hexagonal AuB4Ti3 [P-6m2] was studied in r2SCAN (remark: the magnetic order is undecided), where its net magnetization equals 0.0 μ_B/atom.
orthorhombic SnSr [Cmcm] was studied in r2SCAN, where its net magnetization equals 0.0 μ_B/atom.
hexagonal MoN4Si2 [P63/mmc] was studied in r2SCAN, where its net magnetization equals 0.0 μ_B/atom.
rhombohedral Li4P2Zn [R3m] was studied in r2SCAN, where its net magnetization equals 0.0 μ_B/atom.
Within r2SCAN, SrCa2H4Te [P4/mmm] is found to have a net magnetization of 0.0 μ_B/atom.
Within r2SCAN, tetragonal Be4Ca3Si4 [I4/mmm] is found to have a net magnetization of 0.0 μ_B/atom.
Within r2SCAN, orthorhombic BaNaP2Si [Fmmm] is found to have a net magnetization of 0.0 μ_B/atom.
Within PBEsol, tetragonal Al5NiZr [P4/mmm] is found to have a net magnetization of 0.0 μ_B/atom.
Within PBE, Th2RuSi3 [Fmmm] is found to have a net magnetization of 0.0 μ_B/atom.
rhombohedral Br2La2P [R-3m] was studied in vdW-DF3-opt2, where its net magnetization equals 0.0 μ_B/atom.
trigonal CsO12Se2Ta3 [P-3m1] was studied in HSE06, where its net magnetization equals 0.0 μ_B/atom.
Within LDA, trigonal Be4CuV [P3m1] is found to have a net magnetization of 0.0 μ_B/atom.
Within r²SCAN+U+rVV10, trigonal Br7SV3 [P3m1] is found to have a net magnetization of 0.5 μ_B/atom.
Within r2SCAN, hexagonal Al3AuPt2Th3 [P-62m] is found to have a net magnetization of 0.0 μ_B/atom.
Within r²SCAN+D4, monoclinic Cl2H2O4S [Cm] is found to have a net magnetization of 0.0 μ_B/atom.
Within r²SCAN+rVV10, AlSiS3 [C2/m] is found to have a net magnetization of 0.0 μ_B/atom.
Within r²SCAN+rVV10, TlCu2Se2 [I4/mmm] is found to have a net magnetization of 0.0 μ_B/atom.
Within r²SCAN+rVV10, monoclinic Br6TiTl2 [P21/c] is found to have a net magnetization of 0.0 μ_B/atom.
CaYSi2 [Pmn21] was studied in r2SCAN, where its net magnetization equals 0.0 μ_B/atom.
Within PBE, rhombohedral Al7Ni7Pt2 [R-3m] is found to have a net magnetization of 0.0 μ_B/atom.
Within r2SCAN, L21 AlMn2V(110) (t_film = 10.1 Å) (remark: doubtful) is found to have a net magnetization of 1.2 μ_B/atom.
Within r²SCAN+rVV10, trigonal In2Mg2Se5 [P-3m1] is found to have a net magnetization of 0.0 μ_B/atom.
Within r2SCAN, orthorhombic B3C2Gd2 [Cmmm] is found to have a net magnetization of 0.0 μ_B/atom.
hexagonal GeLi2Zn [P63/mmc] was studied in r²SCAN+rVV10, where its net magnetization equals 0.0 μ_B/atom.